* Au4Sn2GeBi (I4/mmm): r2SCAN bismuth 6p density of states at the Fermi energy per eV per bismuth atom 0.60
* Sc5Ru (C2/m): r2SCAN scandium 3d density of states at the Fermi energy per eV per scandium atom 0.75, ruthenium 4d density of states at the Fermi energy per eV per ruthenium atom 0.16
* Sc6CoPt5 (Cmmm): r2SCAN scandium 3d density of states at the Fermi energy per eV per scandium atom 0.37, cobalt 3d density of states at the Fermi energy per eV per cobalt atom 0.15, platinum 5d density of states at the Fermi energy per eV per platinum atom 0.21
* La2MgNi16 (R3m): r2SCAN lanthanum 5d density of states at the Fermi energy per eV per lanthanum atom 0.26, lanthanum 4f density of states at the Fermi energy per eV per lanthanum atom 0.044, nickel 3d density of states at the Fermi energy per eV per nickel atom 1.07